Computed values

We ran DFT-r2SCAN on Bi2Li3Tb (P-3m1, trigonal) (remark: 4f levels left out) and found that its convex hull distance ΔE_hull is 0.0 meV/atom, its electronic DOS g(EF) is 0.02 per eV per atom, its bare linear specific-heat coefficient γb is 0.30 mJ/(mol K²), its theoretical density is 7.28 g cm⁻³ and its formation energy per atom including spin-orbit coupling is -0.789 eV atom⁻¹. When MgMn5S8 (I-4m2, tetragonal) is calculated with DFT-r2SCAN, the convex hull distance ΔE_hull is 48 meV/atom, the cohesive energy Ec is 3.97 eV atom⁻¹, the electronic DOS g(EF) is 0.31 per eV per atom, the bare linear specific-heat coefficient γb is 10.4 mJ/(mol K²) and the theoretical density is 3.46 g cm⁻³. When C3GeTi4 (P6_3/mmc, hexagonal) is calculated with DFT-r2SCAN, the convex hull distance ΔE_hull is 0.0 meV/atom, the cohesive energy Ec is 6.64 eV atom⁻¹, the electronic DOS g(EF) is 0.30 per eV per atom, the bare linear specific-heat coefficient γb is 5.76 mJ/(mol K²) and the theoretical density is 5.31 g cm⁻³. When Co2Rh3Pt3 (Pmmm) is calculated with DFT-r2SCAN, the convex hull distance ΔE_hull is 11 meV/atom, the cohesive energy Ec is 5.43 eV atom⁻¹, the electronic DOS g(EF) is 0.85 per eV per atom, the bare linear specific-heat coefficient γb is 16.00 mJ/(mol K²), the theoretical density is 15.14 g cm⁻³ and the formation energy per atom including spin-orbit coupling is -0.078 eV atom⁻¹. When Al3Ge4La2 (Cmce, orthorhombic) is calculated with DFT-r2SCAN, the convex hull distance ΔE_hull is 41 meV/atom, the cohesive energy Ec is 4.34 eV atom⁻¹, the electronic DOS g(EF) is 0.31 per eV per atom, the bare linear specific-heat coefficient γb is 6.57 mJ/(mol K²) and the theoretical density is 5.75 g cm⁻³. When La4Sn3 (I-43d) is calculated with DFT-r2SCAN, the convex hull distance ΔE_hull is 0.0 meV/atom, the cohesive energy Ec is 4.57 eV atom⁻¹, the electronic DOS g(EF) is 0.05 per eV per atom, the bare linear specific-heat coefficient γb is 0.77 mJ/(mol K²), the theoretical density is 6.34 g cm⁻³ and the formation energy per atom including spin-orbit coupling is -0.935 eV atom⁻¹. When BiTh2N2 (I4/mmm) is calculated with DFT-r2SCAN, the convex hull distance ΔE_hull is 0.0 meV/atom, the cohesive energy Ec is 6.47 eV atom⁻¹, the electronic DOS g(EF) is 0.16 per eV per atom, the bare linear specific-heat coefficient γb is 1.85 mJ/(mol K²), the theoretical density is 9.94 g cm⁻³ and the formation energy per atom including spin-orbit coupling is -1.740 eV atom⁻¹. When BiTh2N2 (I4/mmm) is measured, the density is 10.3 g/cm³ (U2N2Sb type, body-centered tetragonal, X-ray density). When Sc5Zr (Amm2, orthorhombic) is calculated with DFT-r2SCAN, the convex hull distance ΔE_hull is 19 meV/atom, the cohesive energy Ec is 4.29 eV atom⁻¹, the electronic DOS g(EF) is 1.12 per eV per atom, the bare linear specific-heat coefficient γb is 15.84 mJ/(mol K²) and the theoretical density is 3.57 g cm⁻³. We ran DFT-r2SCAN on Pt2AgZn6 (C2/m) and found that its convex hull distance ΔE_hull is 56 meV/atom, its cohesive energy Ec is 2.90 eV atom⁻¹, its electronic DOS g(EF) is 0.29 per eV per atom, its bare linear specific-heat coefficient γb is 6.12 mJ/(mol K²), its theoretical density is 11.43 g cm⁻³ and its formation energy per atom including spin-orbit coupling is -0.321 eV atom⁻¹. When AlCu4Zn3 (I4/mmm, tetragonal) is calculated with DFT-r2SCAN, the convex hull distance ΔE_hull is 18 meV/atom, the cohesive energy Ec is 3.10 eV atom⁻¹, the electronic DOS g(EF) is 0.21 per eV per atom, the bare linear specific-heat coefficient γb is 3.92 mJ/(mol K²) and the theoretical density is 7.90 g cm⁻³. When CaHfN4Zr2 (Imma, orthorhombic) is calculated with DFT-r2SCAN, the convex hull distance ΔE_hull is 42 meV/atom, the cohesive energy Ec is 6.72 eV atom⁻¹, the electronic DOS g(EF) is 0.22 per eV per atom, the bare linear specific-heat coefficient γb is 4.08 mJ/(mol K²), the theoretical density is 7.68 g cm⁻³ and the formation energy per atom including spin-orbit coupling is -1.842 eV atom⁻¹. We ran DFT-r2SCAN on Mg3Pd4Sn2 (P-3m1, trigonal) and found that its convex hull distance ΔE_hull is 48 meV/atom, its cohesive energy Ec is 3.73 eV atom⁻¹, its electronic DOS g(EF) is 0.29 per eV per atom, its bare linear specific-heat coefficient γb is 6.12 mJ/(mol K²), its theoretical density is 7.95 g cm⁻³ and its formation energy per atom including spin-orbit coupling is -0.604 eV atom⁻¹. When CaLa2HfP4 (P2/m) is calculated with DFT-r2SCAN, the convex hull distance ΔE_hull is 89 meV/atom, the cohesive energy Ec is 5.28 eV atom⁻¹, the electronic DOS g(EF) is 0.11 per eV per atom, the bare linear specific-heat coefficient γb is 2.08 mJ/(mol K²), the theoretical density is 5.34 g cm⁻³ and the formation energy per atom including spin-orbit coupling is -1.550 eV atom⁻¹. When Zr4NiSn (P4/mcc) is calculated with DFT-r2SCAN, the convex hull distance ΔE_hull is 87 meV/atom, the cohesive energy Ec is 5.46 eV atom⁻¹, the electronic DOS g(EF) is 0.89 per eV per atom, the bare linear specific-heat coefficient γb is 12.54 mJ/(mol K²), the theoretical density is 7.19 g cm⁻³ and the formation energy per atom including spin-orbit coupling is -0.353 eV atom⁻¹. When Ba2Bi4In (I4/mmm, tetragonal) is calculated with r²SCAN+rVV10, the convex hull distance ΔE_hull is 105 meV/atom, the cohesive energy Ec is 3.08 eV atom⁻¹, the electronic DOS g(EF) is 0.41 per eV per atom, the bare linear specific-heat coefficient γb is 6.79 mJ/(mol K²), the theoretical density is 7.99 g cm⁻³ and the formation energy per atom including spin-orbit coupling is -0.641 eV atom⁻¹. We ran DFT-r2SCAN on La8MgZn2 (C2/m, monoclinic) and found that its convex hull distance ΔE_hull is 31 meV/atom, its cohesive energy Ec is 3.41 eV atom⁻¹, its electronic DOS g(EF) is 0.97 per eV per atom, its bare linear specific-heat coefficient γb is 25.2 mJ/(mol K²) and its theoretical density is 5.90 g cm⁻³. We ran DFT-r2SCAN on Ca2Si2Zn (C2/m, monoclinic) and found that its convex hull distance ΔE_hull is 57 meV/atom, its cohesive energy Ec is 3.50 eV atom⁻¹, its electronic DOS g(EF) is 0.27 per eV per atom, its bare linear specific-heat coefficient γb is 3.25 mJ/(mol K²) and its theoretical density is 3.02 g cm⁻³. We ran DFT-r2SCAN on Er2Co3Ga9 (Cmcm) and found that its convex hull distance ΔE_hull is 0.0 meV/atom, its electronic DOS g(EF) is 0.35 per eV per atom, its bare linear specific-heat coefficient γb is 11.5 mJ/(mol K²) and its theoretical density is 8.90 g cm⁻³. We ran DFT-r2SCAN on Cr3Ta2V (R-3m, rhombohedral) and found that its convex hull distance ΔE_hull is 21 meV/atom, its cohesive energy Ec is 5.21 eV atom⁻¹, its electronic DOS g(EF) is 0.56 per eV per atom, its bare linear specific-heat coefficient γb is 7.92 mJ/(mol K²), its theoretical density is 11.28 g cm⁻³ and its formation energy per atom including spin-orbit coupling is -0.036 eV atom⁻¹. When ZrPd2Au (I4/mmm) is calculated with DFT-r2SCAN, the convex hull distance ΔE_hull is 2 meV/atom, the cohesive energy Ec is 5.08 eV atom⁻¹, the electronic DOS g(EF) is 0.33 per eV per atom, the bare linear specific-heat coefficient γb is 3.12 mJ/(mol K²), the theoretical density is 12.44 g cm⁻³ and the formation energy per atom including spin-orbit coupling is -0.764 eV atom⁻¹. We ran DFT-r2SCAN on Ru3Ta4V (Pmmm, orthorhombic) and found that its convex hull distance ΔE_hull is 19 meV/atom, its cohesive energy Ec is 7.31 eV atom⁻¹, its electronic DOS g(EF) is 0.50 per eV per atom, its bare linear specific-heat coefficient γb is 9.52 mJ/(mol K²), its theoretical density is 14.35 g cm⁻³ and its formation energy per atom including spin-orbit coupling is -0.394 eV atom⁻¹. We ran DFT-r2SCAN on AlGe2InSr (P3m1, trigonal) and found that its convex hull distance ΔE_hull is 36 meV/atom, its cohesive energy Ec is 3.52 eV atom⁻¹, its electronic DOS g(EF) is 0.07 per eV per atom, its bare linear specific-heat coefficient γb is 0.80 mJ/(mol K²) and its theoretical density is 4.97 g cm⁻³. When B2CoNb2 (Cmmm, orthorhombic) is calculated with DFT-r2SCAN, the convex hull distance ΔE_hull is 18 meV/atom, the cohesive energy Ec is 6.66 eV atom⁻¹, the electronic DOS g(EF) is 0.31 per eV per atom, the bare linear specific-heat coefficient γb is 3.65 mJ/(mol K²) and the theoretical density is 7.75 g cm⁻³. When CaPt2SbSn (P2_1/m, monoclinic) is calculated with DFT-r2SCAN, the convex hull distance ΔE_hull is 79 meV/atom, the cohesive energy Ec is 4.67 eV atom⁻¹, the electronic DOS g(EF) is 0.39 per eV per atom, the bare linear specific-heat coefficient γb is 4.55 mJ/(mol K²), the theoretical density is 9.96 g cm⁻³ and the formation energy per atom including spin-orbit coupling is -0.788 eV atom⁻¹. We ran DFT-r2SCAN on CoMnPt6 (C2/m, monoclinic) and found that its convex hull distance ΔE_hull is 60 meV/atom, its cohesive energy Ec is 5.52 eV atom⁻¹, its electronic DOS g(EF) is 0.88 per eV per atom, its bare linear specific-heat coefficient γb is 16.64 mJ/(mol K²), its theoretical density is 18.02 g cm⁻³ and its formation energy per atom including spin-orbit coupling is -0.250 eV atom⁻¹. When BaNiSn2 (R-3m, rhombohedral) is calculated with DFT-r2SCAN, the convex hull distance ΔE_hull is 53 meV/atom, the cohesive energy Ec is 3.80 eV atom⁻¹, the electronic DOS g(EF) is 0.41 per eV per atom, the bare linear specific-heat coefficient γb is 3.84 mJ/(mol K²), the theoretical density is 6.63 g cm⁻³ and the formation energy per atom including spin-orbit coupling is -0.492 eV atom⁻¹. When CrNp3Rb3Se8 (R-3m, rhombohedral) is calculated with r²SCAN+rVV10, the convex hull distance ΔE_hull is 43 meV/atom, the cohesive energy Ec is 4.39 eV atom⁻¹, the electronic DOS g(EF) is 0.18 per eV per atom, the bare linear specific-heat coefficient γb is 6.3 mJ/(mol K²), the theoretical density is 5.77 g cm⁻³ and the formation energy per atom including spin-orbit coupling is -1.497 eV atom⁻¹. When La4ZrAs5 (I4) is calculated with r²SCAN+rVV10, the convex hull distance ΔE_hull is 56 meV/atom, the cohesive energy Ec is 5.50 eV atom⁻¹, the electronic DOS g(EF) is 0.24 per eV per atom, the bare linear specific-heat coefficient γb is 5.7 mJ/(mol K²) and the theoretical density is 6.24 g cm⁻³. We ran DFT-r2SCAN on HfZr2N (Cmc21) and found that its convex hull distance ΔE_hull is 16 meV/atom, its cohesive energy Ec is 6.66 eV atom⁻¹, its electronic DOS g(EF) is 0.61 per eV per atom, its bare linear specific-heat coefficient γb is 5.72 mJ/(mol K²), its theoretical density is 8.69 g cm⁻³ and its formation energy per atom including spin-orbit coupling is -1.030 eV atom⁻¹. We ran DFT-r2SCAN on Ti5C3As2 (R-3m) and found that its convex hull distance ΔE_hull is 6 meV/atom, its cohesive energy Ec is 6.21 eV atom⁻¹, its electronic DOS g(EF) is 0.60 per eV per atom, its bare linear specific-heat coefficient γb is 14.0 mJ/(mol K²) and its theoretical density is 5.60 g cm⁻³. We ran DFT-r2SCAN on Ru3Ta6W (P2_1/m, monoclinic) and found that its convex hull distance ΔE_hull is 10 meV/atom, its cohesive energy Ec is 7.79 eV atom⁻¹, its electronic DOS g(EF) is 0.32 per eV per atom, its bare linear specific-heat coefficient γb is 7.5 mJ/(mol K²), its theoretical density is 16.02 g cm⁻³ and its formation energy per atom including spin-orbit coupling is -0.340 eV atom⁻¹. We ran DFT-r2SCAN on Ru2Y3Zn (P4/mmm, tetragonal) and found that its convex hull distance ΔE_hull is 2 meV/atom, its cohesive energy Ec is 4.78 eV atom⁻¹, its electronic DOS g(EF) is 0.64 per eV per atom, its bare linear specific-heat coefficient γb is 9.06 mJ/(mol K²) and its theoretical density is 7.16 g cm⁻³.